Calculated properties

Eliashberg theory (on r²SCAN's linear response, with PBEsol's spin-orbit correction) run on MgCu2-type W2Zr finished: γ (r2SCAN, with SOC correction if any) = 3.62 mJ/(mol K²), anisotropic Eliashberg T_c (r2SCAN, with any spin-orbit correction) = 0.0 K, λ_e-ph = 0.21, superconducting transition temperature from isotropic Eliashberg theory = 0.0 K, λ⟨ω²⟩ (r2SCAN, with any SOC correction) = 79 meV², α²F-weighted log-average phonon energy from r2SCAN, including any correction for SOC = 17.9 meV; vs lab value: superconducting temperature = 2.16 K
r²SCAN with the coupling to phonons run on CrB-type YGe, spin-orbit: if heavy finished: γ (r2SCAN, with SOC correction if any) = 2.73 mJ/(mol K²)
r²SCAN with the coupling to phonons run on Ti4SiN3 in P6_3/mmc, #194 finished: γ (r2SCAN, with SOC correction if any) = 12.99 mJ/(mol K²)
r²SCAN with the coupling to phonons run on In2Mg6N in P4/mmm, #123 finished: γ (r2SCAN, with SOC correction if any) = 8.44 mJ/(mol K²)
r²SCAN with the coupling to phonons run on RuZr3 in I-42m, #121, spin-orbit: if heavy finished: γ (r2SCAN, with SOC correction if any) = 24.79 mJ/(mol K²)
r²SCAN with the coupling to phonons run on Li2Pd2H3 in P4/mmm, spin-orbit: if heavy finished: γ (r2SCAN, with SOC correction if any) = 4.27 mJ/(mol K²)
r²SCAN with the coupling to phonons run on Zr3Ru4In in R-3m finished: γ (r2SCAN, with SOC correction if any) = 11.36 mJ/(mol K²)
Eliashberg theory (on r²SCAN's linear response, with PBEsol's spin-orbit correction) run on NbHf4C4 in I4/m, #87 finished: γ (r2SCAN, with SOC correction if any) = 16.66 mJ/(mol K²), anisotropic Eliashberg T_c (r2SCAN, with any spin-orbit correction) = 4.0 K, λ_e-ph = 0.56, superconducting transition temperature from isotropic Eliashberg theory = 3.2 K, superconducting gap variation across the Fermi surface (r2SCAN, SOC-corrected where applicable) = 81 %, intrinsic London penetration depth from r²SCAN, with any correction for spin-orbit coupling = 65 nm